Calculated properties

Task: estimate the PBEsol+U result for NdFeSi3 (I4mm) (remark: other calculations of this phase find no net moment).
Answer: net moment m per formula unit 3.31 μB